According to DFT (r2SCAN), Cs$_{4}$SrO$_{3}$ [Pbca, orthorhombic] has a magnetic moment per formula unit of 0.00 μB.
At the DFT (PBE) level, Li2MnF4 [R3m] shows a total spin moment of 0.00 μB per formula unit.
According to DFT (r2SCAN), KTaS$_{2}$ [P6$_{3}$/mmc, hexagonal] has a net moment per formula unit of 0.00 μB.
According to DFT (r2SCAN), La4Cu3Ge2O6 [C2/m] has a magnetic moment per formula unit of 0.00 μB.
According to DFT (r2SCAN), Mn$_{5}$Ga$_{6}$ [Immm, orthorhombic] (remark: another spin order may be lower) has a total spin moment per formula unit of 16.11 μB.
At the r²SCAN+rVV10 level, AgCuSb$_{2}$S$_{4}$ [Pmn2$_{1}$, orthorhombic] shows a net magnetic moment per formula unit of 0.00 μB.
According to r²SCAN+rVV10, SrTiSi$_{2}$O$_{7}$ [P2$_{1}$/c, monoclinic] has a total magnetic moment of 0.00 μB per formula unit.
According to r²SCAN+U, MnFe$_{2}$F$_{8}$ [I$\bar{4}$2m, tetragonal] has a total magnetic moment of 0.00 μB per formula unit.